## AgBiTe2 (space group R-3m)
DFT (r2SCAN) results
total magnetic moment per atom: 0.00 Bohr magnetons per atom